DFT results

AgPb$_{2}$Hg$_{2}$O$_{6}$ (space group C2/m)
functional: r²SCAN
cell volume (Z = 2): 407.9 Å³
volume per atom: 18.54 Å³

La$_{11}$ScAu$_{12}$Bi$_{16}$ (space group P-4)
functional: GGA-PBEsol
cell volume (Z = 1): 1069 Å³
volume per atom: 26.73 Å³

NiCoB$_{2}$ (space group I-4m2)
functional: GGA-PBE
cell volume (16 atoms): 127.4 Å³
volume per atom: 7.964 Å³

Hf$_{2}$TiGe$_{2}$ (space group P4/mbm)
functional: HSE06
cell volume: 179.0 Å³
number of atoms in the cell: 10

Mn$_{3}$Co$_{3}$B$_{2}$ (space group P2$_{1}$)
functional: r²SCAN
cell volume: 162.2 Å³
number of atoms in the cell: 16

ordered Cs$_{0.5}$Rb$_{0.5}$NbO$_{3}$ (space group Amm2)
functional: r2SCAN+rVV10
cell volume (20 atoms): 289.2 Å³

In2PtAg (space group P4/mmm)
functional: PET-MAD-S 1.6 (machine-learned potential)
remark: doubtful: it relaxed to a cell whose proportions differ from the given one's by over 8%
cell volume: 75.30 Å³
number of atoms in the cell: 4

NaLaIn2Br6 (space group R3)
functional: GGA-PBEsol
cell volume (hexagonal axes): 1067 Å³
number of atoms in the cell: 30
volume per atom: 35.55 Å³

Ta$_{3}$NbAs$_{6}$P$_{2}$ (space group Cm)
functional: GGA-PBE
cell volume: 427.9 Å³
number of formula units Z: 2
volume per atom: 17.83 Å³

Au$_{3}$AgIn$_{3}$Sb$_{2}$ (space group F222)
functional: r²SCAN
cell volume (Z = 4): 865.6 Å³

magnesium ditelluride (space group R-3m)
functional: GGA-PBEsol
cell volume (hexagonal axes, Z = 3): 290.7 Å³
volume per atom: 32.30 Å³

germanium diphosphide (space group Pa-3)
functional: GGA-PBEsol
cell volume: 209.4 Å³
number of atoms in the cell: 12